the (111) orthorhombic ordered Cu2Te0.5Se2.5 surface (Pmmn, no. 59) was studied in r2SCAN meta-GGA, where its surface energy per unit area equals 0.27 J/m^2.
the (111) tetragonal CaPd4Sn2 surface (P42/mnm, no. 136) was studied in r2SCAN meta-GGA (remark: perhaps lowered by a distortion), where its surface energy per unit area equals 1.05 J/m^2.
Within r2SCAN meta-GGA, the (10-14) rhombohedral BO3Rh surface (R-3c, no. 167) (top layer O, then RhBO) is found to have a surface energy per unit area of 1.41 J/m^2.
the (103) tetragonal AgHf2 surface (I4/mmm, no. 139) (top layer AgHf2, then AgHf2) was studied in r2SCAN meta-GGA, where its surface energy per unit area equals 1.85 J/m^2.